crystal, space group, system, theory, result
AgScMoO₅, #139, -, r²SCAN, net magnetic moment μ 0.00 μ_B/atom
K₂GeOS₂, #12, -, r2SCAN + spin-orbit coupling, r²SCAN energy gap with spin-orbit interaction 3.46 eV
CoNiB, Fmmm, "double counting: fixed, bands: r2scan, kelvin: 600", r2SCAN+DMFT at 600 K with a fixed double counting, "percentage of magnetic-ion-derived states at the poorer edge of the DMFT gap E_g, reported as 0 if E_g is zero or set by a wide band 0.00 %"
PbV2O7, P-31c, element: O, r²SCAN, E_f(V_O) at the surface 0.84 eV